Simulation summary

Formula	Space group	Theory	Net spin moment (with spin-orbit coupling) [μB per formula unit]
trigonal Ba3ScSn2O9	P-3m1, trigonal	DFT-r2SCAN	1.00
monoclinic Tl2U3S8	C2/m, monoclinic	r2SCAN+rVV10	1.84
monoclinic RbPa3S6	P2_1/m, monoclinic	r2SCAN+rVV10	3.74
orthorhombic Y2Te	Pnma, orthorhombic	r2SCAN+rVV10	0.20
La6NiTe2	P-62m	r2SCAN+rVV10	0.43
Y16Mg3Ir4Al	R3m	DFT-r2SCAN	2.09
hexagonal Ni7Sn	P-6m2, hexagonal	DFT-r2SCAN	3.76
cubic CsNa4Hg3F12	Im-3, cubic	DFT-r2SCAN	0.31